We ran RPBE on W2C (Pbcn) (compare: mixture) and found that its GGA-RPBE atomic volume is 12.75 Å3/atom and its formation energy computed using the RPBE functional is 0.000 eV atom⁻¹. Measurements on W2C (P-3m1) find a formation enthalpy of -26.4 kJ/mol, or -0.0912 eV/atom (298 K).